Q: What does r2SCAN+D3(BJ)-ATM give for a neutral Cu interstitial defect in NbVI6 (P-31m) (24-site supercell) (remark: doubtful)?
A: The net spin magnetisation per cell is 5 Bohr magnetons.

Q: What does r2SCAN+D3(BJ) give for a Rh substitutional on Ge in ilmenite-type ZnGeO3 (R-3) (site fraction 1/8)?
A: The net spin magnetisation per cell is 1 Bohr magnetons.

Q: What does LDA give for a neutral Ca interstitial in Rb2CaCdF6 (Fm-3m) (40-atom cell)?
A: The net spin magnetisation per cell is 0.000 Bohr magnetons and the largest on-site spin moment is 0.000 Bohr magnetons.

Q: What does r²SCAN give for a C substitutional on N in B1 YN (site fraction 1/16) (remark: doubtful: the moment doesn't fit the electron count, so bands are partly filled on this k-mesh)?
A: The net spin magnetisation per cell is 0.778 Bohr magnetons and the largest on-site spin moment is 0.207 Bohr magnetons.

Q: What does r2SCAN+rVV10 give for a Pd substitutional on Ge in orthorhombic CuGeO3 (Pmma) (dopant: Pd, 12.5%) (remark: not the ground state; doubtful)?
A: The net spin magnetisation per cell is 4 Bohr magnetons and the largest on-site spin moment is 1.192 Bohr magnetons.

Q: What does HSE give for a Ta substitutional on Pt (site 1 of 2) in VPt3S8 (P-3m1) (site fraction 1/9)?
A: The net spin magnetisation per cell is 4 Bohr magnetons and the largest on-site spin moment is 1.262 Bohr magnetons.

Task: estimate the r²SCAN result for a neutral missing B atom (site 1 of 2) in Ga4B2As5Sb (P3m1) (36-site supercell) (remark: doubtful: the moment doesn't fit the electron count, so bands are partly filled on this k-mesh).
Answer: net spin magnetisation per cell 1.375 Bohr magnetons and largest on-site spin moment 0.148 Bohr magnetons

Q: What does r²SCAN give for Ni substituting for In (site 1 of 2) in bixbyite In2O3 (Ia-3) (1 in 16) (remark: doubtful)?
A: The net spin magnetisation per cell is 3 Bohr magnetons and the largest on-site spin moment is 2.057 Bohr magnetons.

Task: estimate the HSE result for a neutral N interstitial defect in Ta2VPd9 (P4/mmm) (24-site supercell) (remark: not the ground state).
Answer: net spin magnetisation per cell 3.893 Bohr magnetons and largest on-site spin moment 1.641 Bohr magnetons